Computed values

Within GGA-PBEsol, CsCuC2 (P42/mmc) (+0.75% uniaxial strain along [110]) is found to have an elastic strain energy of 0.020 meV atom⁻¹ and an axial stress under uniaxial loading (tensile positive) of 0.028 GPa.
Zn$_2$Cd$_2$CaTe$_5$ (R3m) (under uniaxial strain of -1.5% in the [0001] direction) was studied in r2SCAN+rVV10, where its elastic strain energy equals 1.400 meV atom⁻¹ and its axial stress under uniaxial loading (tensile positive) equals -0.884 GPa.
Within GGA-PBEsol, Nb$_3$Ta$_5$ (P4/mmm) ((001) biaxial strain, ε = +1.5%) (remark: doubtful) is found to have an elastic strain energy of 5.962 meV atom⁻¹.
CaS$_3$ (Aea2) ((001) biaxial strain, ε = -0.75%) was studied in vdW-DF2, where its elastic strain energy equals 0.510 meV atom⁻¹ and its avg. in-plane stress (+ = tension) equals -0.461 GPa.
Within GGA-PBEsol, Ag$_2$ClI (P3m1) (+1.5% axial strain along [11$\bar{2}$0] at fixed cross-section) is found to have an elastic strain energy of 0.774 meV atom⁻¹ and an axial stress under uniaxial loading (tensile positive) of 0.613 GPa.
Within HSE06 hybrid DFT, SnHgAgCuSe$_2$Te$_2$ (C2) ((010) biaxial strain, ε = +1.6%) is found to have an elastic strain energy of 2.250 meV atom⁻¹ and an avg. in-plane stress (+ = tension) of 0.759 GPa.
Zn$_7$MgO$_8$ (Cm) ((100) biaxial strain, ε = +0.8%) was studied in rigid-ion Morse (force field), where its elastic strain energy equals 0.868 meV atom⁻¹ and its avg. in-plane stress (+ = tension) equals 1.479 GPa.
Within PET-OMat-S (machine-learned potential), Al$_2$In$_3$PSb$_4$ (R3m) ((0001) biaxial strain, ε = +3%) is found to have an elastic strain energy of 15.61 meV atom⁻¹ and an avg. in-plane stress (+ = tension) of 2.489 GPa.
RhTeS$_2$ (C2/m) ((001) in-plane biaxial strain of +2.4%, no out-of-plane cell relaxation) was studied in PET-OMat-S (machine-learned potential), where its elastic strain energy equals 12.77 meV atom⁻¹ and its avg. in-plane stress (+ = tension) equals 3.637 GPa.
Within WC, InCd$_3$ (Pm$\bar{3}$m) ((001) biaxial strain, ε = +2.4%) (remark: doubtful) is found to have an elastic strain energy of 7.494 meV atom⁻¹.
Within PET-OMat-S+D3(BJ) (machine-learned potential), chalcopyrite AgAlS2 (I-42d) (+2% biaxial strain in the (100) plane, other dimensions held) is found to have an elastic strain energy of 7.382 meV atom⁻¹ and an avg. in-plane stress (+ = tension) of 2.717 GPa.
rock-salt ZnO (+1.5% axial strain along [001] at fixed cross-section) was studied in r2SCAN meta-GGA, where its elastic strain energy equals 1.688 meV atom⁻¹ and its axial stress under uniaxial loading (tensile positive) equals 3.507 GPa.
rutile SnO$_2$ ((100) biaxial strain, ε = -0.75%) was studied in rigid-ion Morse (force field), where its elastic strain energy equals 1.377 meV atom⁻¹ and its avg. in-plane stress (+ = tension) equals -2.475 GPa.
Within MACE-MPA-0 (machine-learned potential), Ga$_4$ZnP$_4$S (R3m) ((11$\bar{2}$0) biaxial strain, ε = +1.5%) is found to have an elastic strain energy of 4.252 meV atom⁻¹ and an avg. in-plane stress (+ = tension) of 2.163 GPa.
Pt$_2$Ni$_3$Co$_5$ (Amm2) (+6.75% shear deformation between [010] and [001]) was studied in EAM (force field), where its elastic strain energy equals 8.524 meV atom⁻¹ and its shear stress equals 3.549 GPa.
Pb$_5$S$_2$Se$_3$ (I4/mmm) ((001) biaxial strain, ε = +3%) was studied in r2SCAN meta-GGA, where its elastic strain energy equals 20.16 meV atom⁻¹ and its avg. in-plane stress (+ = tension) equals 3.492 GPa.